crystal, symmetry, method, result
monoclinic Al5N2P2As, No. 8, MACE-MPA-0 (machine-learned potential), unit cell volume 325.3 Å³; number of formula units Z 2
cubic IrBaNaH6, No. 216, DFT (r2SCAN), unit cell volume (36 atoms) 472.7 Å³; volume per atom 13.13 Å³
rocksalt GaTe, No. 225, HISS+SOC, unit cell volume (Z = 4) 200.0 Å³; volume per atom 25.00 Å³
Hf3GeSi5, Cmcm, DFT (r2SCAN), unit cell volume (Z = 4) 592.6 Å³